Computed values

r2SCAN predicts that cubic Sc6BeZnN2 (Fm-3m, #225) has a net moment of 0.00 μB per atom.